According to r²SCAN, Ga3Ni2Fe (space group P4/mmm) has a field gradient Vzz (Fe) of -2.35 ×10²¹ V/m², a field gradient's asymmetry (Fe) of 0.36, a field gradient Vzz (Ni) of -1.23 ×10²¹ V/m², a field gradient's asymmetry (Ni) of 0.41, a quadrupole coupling size (Ni) of 4.83 MHz and a highest NQR line (Ni) of 2.48 MHz. According to r²SCAN, Sr3CoC3N3 (space group P6_3/m) has a field gradient Vzz (Sr) of 6.32 ×10²¹ V/m², a field gradient's asymmetry (Sr) of 0.41, a quadrupole coupling size (Sr) of 46.6 MHz, a highest NQR line (Sr) of 7.66 MHz, a field gradient Vzz (Co) of 0.94 ×10²¹ V/m² and a field gradient's asymmetry (Co) of 0.00. At the r²SCAN level, Au5Y4La (space group P4/mmm) shows a field gradient Vzz (La) of -8.21 ×10²¹ V/m², a field gradient's asymmetry (La) of 0.00, a quadrupole coupling size (La) of 40.9 MHz and a highest NQR line (La) of 8.77 MHz. According to r²SCAN, Sn3Y2Sb (space group I4_1/amd) has a field gradient Vzz (Y) of -0.50 ×10²¹ V/m², a field gradient's asymmetry (Y) of 1, a field gradient Vzz (Sb) of -23.4 ×10²¹ V/m², a field gradient's asymmetry (Sb) of 0.00, a quadrupole coupling size (Sb) of 308 MHz and a highest NQR line (Sb) of 92.3 MHz. At the r2SCAN+rVV10 level, Np3YNa4Se8 (space group R-3m) shows a field gradient Vzz (Y) of 0.69 ×10²¹ V/m² and a field gradient's asymmetry (Y) of 0.00. According to r²SCAN, InAg5Mg7 (space group Imm2) has a field gradient Vzz (In) of -1.97 ×10²¹ V/m², a field gradient's asymmetry (In) of 0.25, a quadrupole coupling size (In) of 36.7 MHz and a highest NQR line (In) of 6.09 MHz. According to r²SCAN, In2RhNiMg2Li2 (space group P-4m2) has a field gradient Vzz (In) of 1.59 ×10²¹ V/m², a field gradient's asymmetry (In) of 0.86, a quadrupole coupling size (In) of 29.7 MHz and a highest NQR line (In) of 4.64 MHz. According to r²SCAN, Co3Si7 (space group Im-3m) has a field gradient Vzz (Co) of -0.009 ×10²¹ V/m², a field gradient's asymmetry (Co) of 0.00, a quadrupole coupling size (Co) of 0.094 MHz and a highest NQR line (Co) of 0.020 MHz. According to r²SCAN, CaPtGaSn (space group C2/m) has a field gradient Vzz (Ca) of -2.57 ×10²¹ V/m², a field gradient's asymmetry (Ca) of 0.97, a quadrupole coupling size (Ca) of 2.54 MHz, a highest NQR line (Ca) of 0.489 MHz, a field gradient Vzz (Ga) of 5.02 ×10²¹ V/m² and a field gradient's asymmetry (Ga) of 0.44. At the r²SCAN level, TiCeNa2S4 (space group P2/m) shows a field gradient Vzz (Ti) of 5.77 ×10²¹ V/m², a field gradient's asymmetry (Ti) of 0.55, a quadrupole coupling size (Ti) of 34.4 MHz and a highest NQR line (Ti) of 7.15 MHz. According to r2SCAN+U, SnFeLi2O4 (space group C2/c) has a field gradient Vzz (Fe) of 14.3 ×10²¹ V/m², a field gradient's asymmetry (Fe) of 0.19, a field gradient Vzz (Sn) of -9.51 ×10²¹ V/m² and a field gradient's asymmetry (Sn) of 0.56. At the r²SCAN level, Zn3ZrY (space group Cmcm) shows a field gradient Vzz (Y) of -2.66 ×10²¹ V/m², a field gradient's asymmetry (Y) of 0.34, a field gradient Vzz (Zr) of -6.27 ×10²¹ V/m², a field gradient's asymmetry (Zr) of 0.52, a quadrupole coupling size (Zr) of 26.7 MHz and a highest NQR line (Zr) of 7.64 MHz.